DFT results

α-titanium silicon carbide, spin-orbit: if heavy / phonons alone in r²SCAN, at 300 K / r2SCAN electron-phonon resistivity at 300 K, SOC-corrected where applicable: 18.79 uOhm cm / conduction-electron mean free path at 300 K calculated with r2SCAN plus any correction for spin-orbit interaction: 9.0 nm
orthorhombic ZnPdPt₂O₆ [Cmmm] / r²SCAN+SOC (remark: The undoped crystal's own electrons and holes change the coefficient by 10 μV/K or more up to 10¹⁹ per cm³ at 900 K, and the second set's often at heavier doping and lower temperature too. Those values hang on the gap, and on giving electrons and holes the same relaxation time. r2SCAN usually makes a gap too narrow. HSE06 gives these bands a gap of 2.18 eV) / intrinsic thermopower at 600 K: 380 μV K⁻¹ / intrinsic thermopower at 900 K: 245 μV K⁻¹
orthorhombic MoCr₂MnB₄ [Pmm2] / DFT-r2SCAN / V/N: 8.9 Å³ per atom
NiPt [C2/m] / DFT-r2SCAN / density of states at the Fermi level with spin-orbit coupling: 1.01 per eV per atom / spin-orbit-corrected cohesive energy E_coh: 4.94 eV atom⁻¹